Computed values

Within r2SCAN with HSE06 band edges, Cl_O in orthorhombic strontium orthostannate (Cmce, no. 64) (site 8f at 0 0.16 0.05, in the growth that favours it most) is found to have a formation energy with Fermi level at valence band top (charge +1) of -1.40 eV and a formation energy with Fermi level at valence band top (charge -1) of 7.40 eV.
monoclinic Ti2VCl6 (C2/m, no. 12) was studied in r2SCAN+U+rVV10 shifted to the HSE06 gap, where its refractive index at long wavelengths equals 1.90, its electronic permittivity equals 3.63, its refractive index at 589 nm equals 1.97, its birefringence at long wavelengths equals 0.132, its birefringence at 589 nm equals 0.204 and its Abbe number equals 11.
orthorhombic CsMnSbSe3 (Cmc21, no. 36) was studied in r2SCAN+rVV10, where its mean Bader basin volume (Cs) equals 38.1 Å³, its mean Bader basin volume (Mn) equals 14.5 Å³, its mean Bader basin volume (Sb) equals 22.4 Å³ and its mean Bader basin volume (Se) equals 36.2 Å³.
Within HSE06, of the electrons alone, at long wavelengths, B3 magnesium oxide is found to have a birefringence of 0.000 and a refractive index of 1.662. When MgO (periclase, Fm-3m) is measured, the refractive index is 1.74 (visible light).